According to r2SCAN, orthorhombic Ca$_{3}$Pd$_{4}$Al$_{4}$ in Immm has a free-carrier plasma frequency of 4.13 eV, a root mean square (RMS) electron velocity on the Fermi surface of 5.51 ×10⁵ m/s, an electrical resistivity times electron MFP of 17.6 ×10⁻¹⁶ Ω m², a minimum unscreened plasma frequency of 3.63 eV, a maximum plasma energy ħω_p of 4.67 eV and an electrical resistivity times electron mean free path (ρ·λ) for transport along the best axis of 13.7 ×10⁻¹⁶ Ω m².
According to r2SCAN+rVV10, a-Si$_{0.59}$Ca$_{0.18}$P$_{0.17}$Al$_{0.06}$O$_{1.88}$ (remark: a learned potential made the glass) has a harmonic vibrational heat capacity per unit mass at 100 K of 0.280 J/g·K, a harmonic vibrational heat capacity per unit mass at 150 K of 0.428 J/g·K, a harmonic vibrational heat capacity per unit mass at 200 K of 0.549 J/g·K, a harmonic vibrational heat capacity per unit mass at 250 K of 0.649 J/g·K, a harmonic vibrational heat capacity per unit mass at 300 K of 0.732 J/g·K and a harmonic vibrational heat capacity per unit mass at 400 K of 0.857 J/g·K.
At the r2SCAN+rVV10 level, cubic Sm$_{2}$Ti$_{2}$O$_{7}$ in Fd-3m (remark: 4f moments left out) shows a magnetic moment per atom of 0.0 μB/atom.
At the PBEsol level, $\mathrm{V_{Si}}^{0}$ (site 1 of 4) in trigonal Sn$_{5}$Ge$_{3}$Si$_{4}$ in P3m1 (36-atom cell) shows a computed ε(lowest unoccupied) − ε(highest occupied) of 0.000 eV.
At the r2SCAN+rVV10 with HSE06 band edges level, BaSi$_{2}$O$_{5}$ (100)/ScBO$_{3}$ (10-14) shows a band offset VBM(film) − VBM(substrate) of -1.36 eV and a band offset CBM(film) − CBM(substrate) of -1.00 eV.
According to r2SCAN, tetragonal InAuSn in I4/mmm has an average volume per atom of 23 Å³/atom.
According to r2SCAN, tetragonal HfZnGa$_{6}$ in P4/mmm has a size of the Zn NMR quadrupolar coupling C$_{Q}$ of 8.01 MHz and a highest pure quadrupole resonance frequency of zinc of 2.40 MHz.
At the r2SCAN level, tetragonal FeCo$_{7}$ in P4/mmm shows a volume magnetization μ$_{0M}$ of 2.07 T and a spin polarisation P(E$_{F}$) of -60 %.
According to HSE06, rhombohedral Ca$_{3}$ZnMnO$_{6}$ in R-3c has a computed lowest direct bandgap of 4.33 eV.
At the BEEF-vdW level, monoclinic ordered Sn$_{0.5}$Ge$_{0.5}$Se$_{2}$ in C2/m (+0.75% biaxial strain in the (100) plane) shows a lowest Γ-point phonon frequency excluding acoustic modes (imaginary reported as negative) of 64.18 cm^-1.
At the r2SCAN+rVV10 level, triclinic YAsS$_{4}$ in P-1 shows a mean net atomic charge of Y from Bader analysis of 2.04 e, a mean net atomic charge of As from Bader analysis of 1.17 e and a mean net atomic charge of S from Bader analysis of -0.80 e.
At the r2SCAN level, cubic CdO in Pm-3m shows a N(E$_{F}$) of 0.060 per eV per atom.
At the r2SCAN and r2SCAN+rVV10 level, orthorhombic Sr$_{3}$P$_{4}$ in Fdd2 (remark: signs depend on the cell's orientation) shows a r23 (ionic) of 0.05 pm/V, a r51 (ionic) of 0.94 pm/V, a r13 (ionic) of 0.56 pm/V, a r33 (ionic) of 1.34 pm/V and a r42 (ionic) of 1.39 pm/V.
At the r2SCAN level, tetragonal Ca$_{3}$AuSn$_{2}$ in P4/mmm shows a closest Ca–Au contact distance of 3.11 Å and a closest Ca–Sn contact distance of 3.34 Å.
At the r2SCAN+rVV10 level, Cs3La2NpSe6 in C2/m shows a computed energy band gap of 1.2 eV.
According to r2SCAN, cubic Pt$_{2}$Ga$_{2}$O$_{7}$ in Fd-3m has a ratio of bulk modulus to shear modulus of 2.21, a longitudinal sound velocity of 6.18 km/s, a shear wave velocity of 3.28 km/s, a mean sound speed of 3.67 km/s, a θ$_{Debye}$ of 502 K and a theoretical minimum κ$_{L}$ of 1.5 W/m-K.